Computed values

lepidocrocite (iron oxyhydroxide) (space group Cmcm, orthorhombic) by r2SCAN+U -> Curie Weiss temperature -474 K [lab value: FeO2H (β, I4/m): Curie-Weiss temperature = -640 K]
Tl2VBr4Cl2 (space group C2/m) by r2SCAN+U+rVV10 -> quadrupole coupling size (Cl) 16.5 MHz, highest NQR line (Cl) 8.32 MHz
AsSbSe₃ (space group Pnma, orthorhombic), Se vacancy (V(Se)), Wyckoff position 4c at (0.5, 0.25, 0.12) by DD-RSH-CAM (remark: further charges may be stable) -> transition level above valence band (+2/-2) 0.74 eV, transition level below conduction band (+2/-2) 0.09 eV
Al₄PdSr (space group Pmma, orthorhombic), (001) face by r2SCAN meta-GGA -> work function 2.8 eV